Computed values

Yb (ytterbium) (#225) by LDA -> conventional cell volume (4 atoms) 118.8 Å³
CuGa₁₂Al₆ (#148) by r²SCAN -> conventional cell volume (hexagonal axes, Z = 3) 1031 Å³
Bi₃O₃SBr (#31) by r2SCAN+D4 -> conventional cell volume (Z = 2) 305.4 Å³, volume per atom 19.09 Å³
Mg₂HgCd₃S₃Te₃ (#157) by GGA-PBEsol -> conventional cell volume 345.9 Å³, number of formula units Z 1
Mo₁₂GeSi₃ (#47) by r²SCAN -> conventional cell volume 234.9 Å³, number of formula units Z 1, volume per atom 14.68 Å³
Sc₄WRu₅ (#123) by SevenNet-l3i5 (machine-learned potential) -> conventional cell volume 162.4 Å³, number of atoms in the cell 10
ScMn₃FeIr₅ (#109) by r²SCAN -> conventional cell volume 567.2 Å³, number of formula units Z 4
CsRbGe₂F₆ (#6) by HSE -> conventional cell volume 226.2 Å³, number of atoms in the cell 10
InTeS2 (R-3m) by GGA-PBEsol -> conventional cell volume (hexagonal axes) 298.9 Å³, number of formula units Z 3
Sn₂SiGeS₄Se₄ (#2) by r2SCAN+D3(BJ) -> conventional cell volume 275.7 Å³, number of formula units Z 1
BaYMn2O6 (Pmma) by GGA-PBE -> conventional cell volume 233.0 Å³, number of atoms in the cell 20
CdSnO₃ (cadmium metastannate) (#155) by SevenNet-0 (machine-learned potential) -> conventional cell volume (hexagonal axes) 405.7 Å³, number of formula units Z 6, volume per atom 13.52 Å³
Ga₂TeS (#186) by rVV10 -> conventional cell volume 216.2 Å³, number of formula units Z 2
MnP-type PtGe (Pnma) by r²SCAN -> conventional cell volume 131.3 Å³, number of atoms in the cell 8
SrPdPt (#74) by r²SCAN -> conventional cell volume 240.5 Å³, number of atoms in the cell 12
Sb (elemental antimony) (#229) by SCAN -> conventional cell volume (2 atoms) 52.57 Å³
MnFe₂Ge₃ (#65) by HSE (remark: doubtful) -> conventional cell volume 194.4 Å³, number of atoms in the cell 12
La₂Rh (#62) by r²SCAN -> conventional cell volume (Z = 4) 341.4 Å³, volume per atom 28.45 Å³
Hf₃SnSe₆Te₂ (#10) by r2SCAN+D3(BJ) -> conventional cell volume (Z = 1) 330.9 Å³
La3P2O (Immm) by HSE -> conventional cell volume 286.5 Å³, number of formula units Z 2
HfSi₅C₆ (#156) by MACE-MPA-0 (machine-learned potential) -> conventional cell volume (Z = 1) 138.0 Å³
Co (cobalt metal) (#166) by PET-OMat-S (machine-learned potential) -> conventional cell volume (hexagonal axes, 39 atoms) 437.0 Å³, volume per atom 11.21 Å³
AgBiOSe (P4/nmm) by r²SCAN -> conventional cell volume 152.6 Å³, number of atoms in the cell 8
Be₈Hf₃Zr (#69) by PET-OMAD-S (machine-learned potential) -> conventional cell volume 623.0 Å³, number of formula units Z 4, volume per atom 12.98 Å³
Nb₅Ru (#123) by HSE -> conventional cell volume 102.2 Å³, number of formula units Z 1
Ba2ZrNbO6 (Fm-3m) by GGA-PBEsol -> conventional cell volume (40 atoms) 563.9 Å³
CsY2CuS4 (Cmcm) by PET-MAD-S 1.6 (machine-learned potential) -> conventional cell volume (32 atoms) 779.2 Å³
ScZrPd₄Ga₂ (#187) by MACE-MPA-0 (machine-learned potential) -> conventional cell volume 140.5 Å³, number of atoms in the cell 8, volume per atom 17.56 Å³
PbTiO₃ (lead titanium oxide) (#99) by GGA-PBEsol -> conventional cell volume 62.63 Å³, number of formula units Z 1
Hf2PdAl3 (R-3m) by GGA-PBEsol -> conventional cell volume (hexagonal axes, 18 atoms) 300.2 Å³, volume per atom 16.68 Å³
In₂O₃ (indium sesquioxide) (#12) by r²SCAN -> conventional cell volume 264.0 Å³, number of formula units Z 4, volume per atom 13.20 Å³
Mo2As3 (C2/m) by GGA-PBEsol -> conventional cell volume (Z = 4) 337.8 Å³